PET-OMat-S+D3(BJ) (machine-learned potential) predicts that Zn<sub>2</sub>SnGeP<sub>4</sub> in I-4 has a cell volume V of 336.4 Å³ and a number of atoms in the cell of 16.
MACE-MPA-0 (machine-learned potential) predicts that B3 HfN has a cell volume V of 114.3 Å³ and a number of formula units Z of 4.
PBE+D3(BJ) predicts that AgF<sub>2</sub> in P4<sub>2</sub>/mnm has a cell volume V of 89.90 Å³, a number of atoms in the cell of 6 and a volume per atom of 14.98 Å³.
DFT-PBE predicts that Ca<sub>2</sub>CuSi<sub>3</sub> in Pmma has a cell volume V of 244.7 Å³, a number of formula units Z of 2 and a volume per atom of 20.39 Å³.
r2SCAN+rVV10 gives TiVBr<sub>2</sub>Cl<sub>2</sub> in P2/c a cell volume V (12 atoms) of 280.2 Å³.
r2SCAN+D3 predicts that Y<sub>3</sub>Ga<sub>5</sub>O<sub>12</sub> in Ia-3d has a cell volume V of 1837 Å³ and a number of atoms in the cell of 160.
PET-MAD-S 1.6 (machine-learned potential) gives K4LiInF8 in C2/m a cell volume V (28 atoms) of 454.8 Å³ and a volume per atom of 16.24 Å³.
DFT-r2SCAN predicts that Ag<sub>3</sub>In<sub>8</sub>Ga in I4/mmm has a cell volume V (24 atoms) of 582.5 Å³.
HSE06+D3 predicts that FeTe<sub>2</sub>O<sub>5</sub>Br in P2<sub>1</sub>/c (remark: D3 may have made this false) has a cell volume V of 1171 Å³ and a number of atoms in the cell of 72.
r2SCAN+rVV10 predicts that C<sub>7</sub>H<sub>8</sub>ClNO<sub>6</sub> in P-1 has a cell volume V (46 atoms) of 431.0 Å³.
r2SCAN+D3(BJ)-ATM gives CsRb4I5 in Immm a cell volume V of 1022 Å³ and a number of formula units Z of 2.
r2SCAN+SOC gives MgSnPbTe<sub>3</sub> in Imm2 a cell volume V of 376.6 Å³, a number of formula units Z of 2 and a volume per atom of 31.38 Å³.